DFT results

We ran r2SCAN+U on Cl4CrLi2 in No. 12 and found that its average electron effective mass is 3.00 m₀. When GePb4S2Se3 in No. 166 (lattice fixed to that of Pb4SnS2Se3) is calculated with GGA-PBEsol (remark: doubtful: the gap is so narrow that the bands may be inverted), the average electron effective mass is 0.12 m₀. We ran r2SCAN-L on CsRbSn2O3 in R-3m and found that its average electron effective mass is 0.33 m₀. We ran r2SCAN+rVV10 on C12H9ClN4OS in No. 2 and found that its average electron effective mass is 3.40 m₀. When Br3ClK2Zn in No. 11 is calculated with r2SCAN+rVV10, the average electron effective mass is 0.42 m₀. We ran r²SCAN on La5NaS8 in No. 82 and found that its average electron effective mass is 0.85 m₀. When FrNaS in P4/nmm is calculated with r2SCAN+rVV10, the average electron effective mass is 0.25 m₀. When KNpF4 in Cmmm is calculated with r²SCAN, the average electron effective mass is 13.00 m₀. We ran HSE06+D3 on C14H24Si2 in No. 12 (pressure: 0.5 GPa) (remark: doubtful) and found that its average electron effective mass is 2.39 m₀. When In2ZrCl6 in R-3 (on the lattice of In2ZrBr6) is calculated with rev-vdW-DF2, the average electron effective mass is 2.37 m₀. When Ga4S3Se in No. 8 is calculated with rVV10, the average electron effective mass is 0.14 m₀. When Cl2GaO2Tl in No. 15 is calculated with r2SCAN+D4, the average electron effective mass is 0.31 m₀. We ran TASK on Cd3HgSTe3 in No. 6 and found that its average electron effective mass is 0.12 m₀. When MnN3Y2 in No. 71 is calculated with r²SCAN, the average electron effective mass is 0.85 m₀. We ran r2SCAN+rVV10 on C13H13BrO3 in No. 9 and found that its average electron effective mass is 4.30 m₀. When MnO6V2Zr in No. 1 is calculated with r2SCAN+U, the average electron effective mass is 6.20 m₀. When BiCs4Rb2Sb in No. 187 is calculated with r2SCAN+rVV10, the average electron effective mass is 0.19 m₀. When Br8In3NaTl4 in No. 166 is calculated with r2SCAN+rVV10, the average electron effective mass is 0.30 m₀. When C16H15NO in No. 1 is calculated with r2SCAN+rVV10, the average electron effective mass is 2.60 m₀. When AuPSr2 in No. 166 is calculated with r2SCAN+rVV10, the average electron effective mass is 0.28 m₀. When K2MgSnTe4 in I-42m is calculated with revTPSS, the average electron effective mass is 0.39 m₀. We ran r²SCAN on AgF5K4 in No. 87 and found that its average electron effective mass is 0.65 m₀. When Br6HgTi2 in No. 12 is calculated with r2SCAN+U+rVV10, the average electron effective mass is 4.90 m₀. We ran r²SCAN on Ba3La2N6U in No. 12 and found that its average electron effective mass is 0.71 m₀. When La2ScInO6 in P21/c is calculated with r²SCAN, the average electron effective mass is 2.40 m₀. When FO4STl3 in No. 215 is calculated with r²SCAN, the average electron effective mass is 0.33 m₀. We ran r2SCAN+rVV10 on Na2HPO3·5H2O in No. 31 and found that its average electron effective mass is 0.81 m₀. We ran r2SCAN+rVV10 on C21H30CuF6Sb in No. 146 and found that its average electron effective mass is 3.80 m₀. When WF6 in Pnma is calculated with r2SCAN+rVV10, the average electron effective mass is 19.00 m₀. We ran r2SCAN+U on MnNbO6Ta in No. 18 and found that its average electron effective mass is 12.00 m₀. When Hg2MgTe6Zn3 in No. 25 (pressure: 3 GPa) is calculated with GLLB-SC, the average electron effective mass is 0.09 m₀. We ran rev-vdW-DF2 on RbCdPBr3Cl3 in P1 (remark: doubtful) and found that its average electron effective mass is 1.77 m₀.